DFT results

[r2SCAN shifted to the HSE06 gap] Li2Y2PaS6 (lithium yttrium protactinium sulfide) [C2/m]: calculated energy difference ΔE (absorption onset minus band gap) = 0.07 eV, lowest photon energy with direct absorption coefficient α_dir ≥ 10 μm⁻¹ = 4.49 eV, direct absorption coefficient at 589 nm = 8.3 per μm, limiting efficiency of a 0.5-micrometre-thick solar cell based on the direct absorption spectrum = 23.6 %
[r2SCAN shifted to the HSE06 gap] Sr2BiAlO6 (strontium bismuth aluminum oxide) [I4/m]: calculated energy difference ΔE (absorption onset minus band gap) = 0.57 eV, lowest photon energy with direct absorption coefficient α_dir ≥ 10 μm⁻¹ = 3.15 eV, direct absorption coefficient at 589 nm = 0.00 per μm, limiting efficiency of a 0.5-micrometre-thick solar cell based on the direct absorption spectrum = 5.0 %
[r2SCAN shifted to the HSE06 gap] ScVO4 (scandium vanadium oxide) [P2_1/c]: calculated energy difference ΔE (absorption onset minus band gap) = 0.17 eV, lowest photon energy with direct absorption coefficient α_dir ≥ 10 μm⁻¹ = 2.96 eV, direct absorption coefficient at 589 nm = 0.00 per μm, limiting efficiency of a 0.5-micrometre-thick solar cell based on the direct absorption spectrum = 13.9 %
[r2SCAN+rVV10 shifted to the HSE06 gap] Tl3YBi2Se6 (thallium yttrium bismuth selenide) [C2/m]: calculated energy difference ΔE (absorption onset minus band gap) = 0.65 eV, lowest photon energy with direct absorption coefficient α_dir ≥ 10 μm⁻¹ = 2.20 eV, direct absorption coefficient at 589 nm = 7.6 per μm, limiting efficiency of a 0.5-micrometre-thick solar cell based on the direct absorption spectrum = 15.1 %
[r2SCAN+rVV10 shifted to the HSE06 gap] Y2SnAt2 [R-3m]: calculated energy difference ΔE (absorption onset minus band gap) = 0.58 eV, lowest photon energy with direct absorption coefficient α_dir ≥ 10 μm⁻¹ = 0.96 eV, direct absorption coefficient at 589 nm = 21 per μm, limiting efficiency of a 0.5-micrometre-thick solar cell based on the direct absorption spectrum = 5.2 %
[r2SCAN+rVV10 shifted to the HSE06 gap] β-ReCl4: calculated energy difference ΔE (absorption onset minus band gap) = 0.02 eV, lowest photon energy with direct absorption coefficient α_dir ≥ 10 μm⁻¹ = 2.72 eV, direct absorption coefficient at 589 nm = 0.00 per μm, limiting efficiency of a 0.5-micrometre-thick solar cell based on the direct absorption spectrum = 14.0 %
[r2SCAN+rVV10 shifted to the HSE06 gap] PbIn2NpCl8 (lead indium neptunium chloride) [P2/m]: calculated energy difference ΔE (absorption onset minus band gap) = 0.14 eV, lowest photon energy with direct absorption coefficient α_dir ≥ 10 μm⁻¹ = 1.99 eV, direct absorption coefficient at 589 nm = 8.1 per μm, limiting efficiency of a 0.5-micrometre-thick solar cell based on the direct absorption spectrum = 21.3 %
[r2SCAN+rVV10 shifted to the HSE06 gap] RbMgUTe3 (rubidium magnesium uranium telluride) [P2_1/m]: calculated energy difference ΔE (absorption onset minus band gap) = 0.02 eV, lowest photon energy with direct absorption coefficient α_dir ≥ 10 μm⁻¹ = 1.44 eV, direct absorption coefficient at 589 nm = 4.2 per μm, limiting efficiency of a 0.5-micrometre-thick solar cell based on the direct absorption spectrum = 27.8 %
[r2SCAN shifted to the HSE06 gap] RbAg2PS4 [I-42m]: calculated energy difference ΔE (absorption onset minus band gap) = 1.13 eV, lowest photon energy with direct absorption coefficient α_dir ≥ 10 μm⁻¹ = 3.82 eV, direct absorption coefficient at 589 nm = 0.00 per μm, limiting efficiency of a 0.5-micrometre-thick solar cell based on the direct absorption spectrum = 1.2 %
[r2SCAN+U shifted to the HSE06 gap] o-TbMnO3 (remark: 4f levels left out): calculated energy difference ΔE (absorption onset minus band gap) = 0.78 eV, lowest photon energy with direct absorption coefficient α_dir ≥ 10 μm⁻¹ = 2.94 eV, direct absorption coefficient at 589 nm = 0.018 per μm, limiting efficiency of a 0.5-micrometre-thick solar cell based on the direct absorption spectrum = 6.7 %
[r2SCAN shifted to the HSE06 gap] Tm2H4Se [R-3m] (remark: 4f levels left out): calculated energy difference ΔE (absorption onset minus band gap) = 0.37 eV, lowest photon energy with direct absorption coefficient α_dir ≥ 10 μm⁻¹ = 3.08 eV, direct absorption coefficient at 589 nm = 0.00 per μm, limiting efficiency of a 0.5-micrometre-thick solar cell based on the direct absorption spectrum = 14.6 %
[r2SCAN shifted to the HSE06 gap] Ba3CeRu2O9 (barium cerium ruthenium oxide) [P6_3/mmc]: calculated energy difference ΔE (absorption onset minus band gap) = 0.02 eV, lowest photon energy with direct absorption coefficient α_dir ≥ 10 μm⁻¹ = 1.87 eV, direct absorption coefficient at 589 nm = 22 per μm, limiting efficiency of a 0.5-micrometre-thick solar cell based on the direct absorption spectrum = 30.1 %
[r2SCAN+rVV10 shifted to the HSE06 gap] GeSeS [Pmm2]: calculated energy difference ΔE (absorption onset minus band gap) = 0.92 eV, lowest photon energy with direct absorption coefficient α_dir ≥ 10 μm⁻¹ = 3.35 eV, direct absorption coefficient at 589 nm = 1.5 per μm, limiting efficiency of a 0.5-micrometre-thick solar cell based on the direct absorption spectrum = 12.3 %
[r2SCAN shifted to the HSE06 gap] In2CrNpO8 [Cmmm]: calculated energy difference ΔE (absorption onset minus band gap) = 0.57 eV, lowest photon energy with direct absorption coefficient α_dir ≥ 10 μm⁻¹ = 3.58 eV, direct absorption coefficient at 589 nm = 0.00 per μm, limiting efficiency of a 0.5-micrometre-thick solar cell based on the direct absorption spectrum = 4.2 %
[r2SCAN shifted to the HSE06 gap] ScTaRh2Sb2 [Pmn21]: calculated energy difference ΔE (absorption onset minus band gap) = 0.76 eV, lowest photon energy with direct absorption coefficient α_dir ≥ 10 μm⁻¹ = 2.19 eV, direct absorption coefficient at 589 nm = 5.4 per μm, limiting efficiency of a 0.5-micrometre-thick solar cell based on the direct absorption spectrum = 13.6 %
[r2SCAN+U shifted to the HSE06 gap] Fe17O18 (iron oxide) [P-1]: calculated energy difference ΔE (absorption onset minus band gap) = 0.01 eV, lowest photon energy with direct absorption coefficient α_dir ≥ 10 μm⁻¹ = 2.01 eV, limiting efficiency of a 0.5-micrometre-thick solar cell based on the direct absorption spectrum = 20.6 %